DFT results

We ran r2SCAN meta-GGA on InIrCa [Pnma, No. 62] and found that its elastic Debye temperature θD is 220.7 K.
We ran HSE06 hybrid DFT on TaV2C2 [Immm] and found that its elastic Debye temperature θD is 571.5 K.
We ran r2SCAN meta-GGA on ordered Mg0.5Cd0.5BeSe2 [P3m1, No. 156] and found that its elastic Debye temperature θD is 270.5 K.
When TiCoGe [Pnma] is calculated with PET-OMat-S (machine-learned potential), the elastic Debye temperature θD is 442.7 K.
We ran DFT (PBEsol) on ZnCu2Sr2 [C2/m, No. 12] and found that its elastic Debye temperature θD is 214.0 K.
We ran PET-OMAD-S (machine-learned potential) on BiHgBa2Sb [P2_1/m, No. 11] and found that its elastic Debye temperature θD is 129.1 K.
When Cd2MgAsClI2 [Pm, No. 6] is calculated with DFT (PBEsol), the elastic Debye temperature θD is 129.7 K.
We ran BEEF-vdW on ordered In0.8Ga0.2P0.2As0.8 [Imm2, No. 44] and found that its elastic Debye temperature θD is 252.1 K.